Computed values

compound	symmetry	functional	calculated band gap with spin-orbit coupling [eV]
tetragonal Ce₂Pt₂In	P4/mbm	r2SCAN meta-GGA	0.00
monoclinic Sc₃PtSi₃	C2/m	r2SCAN meta-GGA	0.00